Simulation summary

BaCaPd2Si2 (P4mm) by DFT-PBEsol -> cell volume (6 atoms) 135.3 Å³, volume per atom 22.56 Å³
Ti2Mo2SSe7 (P3m1) by GFN1-xTB (tight binding) (remark: doubtful: it relaxed to a cell whose proportions differ from the given one's by over 8%) -> cell volume 234.2 Å³, number of formula units Z 1